{"compound": "SnRh5Zr2", "space_group": "Pbam", "method": "r2SCAN", "cell volume [Å³]": 255.7, "number of formula units Z": 2, "volume per atom [Å³]": 15.98}
{"compound": "AuI", "space_group": "P42/ncm", "method": "PBEsol", "cell volume [Å³]": 251.4, "number of formula units Z": 4}
{"compound": "Pb3BiK2", "space_group": "R-3m", "method": "r2SCAN", "unit cell volume (hexagonal axes, 18 atoms) [Å³]": 641.7, "volume per atom [Å³]": 35.65}
{"compound": "Ni2Mg2Si3", "space_group": "C2/m", "method": "r2SCAN", "unit cell volume (Z = 2) [Å³]": 194.2}